Within DFT (r2SCAN), EuIrIn4 (space group Pmma) is found to have a net magnetic moment of 0.00 μB/formula unit.

Within DFT (r2SCAN), CsV2CTe2 (space group P4/mmm) (remark: the magnetic order is undecided) is found to have a total spin moment per formula unit of 0.00 μB.

Na3 Si1 Te3 (space group P2$_{1}$/c, monoclinic) was studied in r2SCAN+rVV10, where its total magnetic moment equals 0.00 μB per formula unit.

Ag3 K1 Se2 (space group C2/m, monoclinic) was studied in DFT (PBE), where its magnetic moment equals 0.00 μB per formula unit.

Within DFT (r2SCAN), B1 Co3 (space group Pnma, orthorhombic) is found to have a net moment of 4.25 μB/formula unit.

Ca1 Co1 In1 Si1 V4 (space group Pmma, orthorhombic) was studied in DFT (r2SCAN), where its total magnetic moment equals 0.00 μB/formula unit.

Mn9Ir4Pd7 (space group P4/m) was studied in DFT (r2SCAN), where its total spin moment per formula unit equals 3.45 μB.

Au1 Ga3 Sr2 (space group P$\bar{6}$m2, hexagonal) was studied in DFT (r2SCAN), where its magnetic moment equals 0.00 μB/formula unit.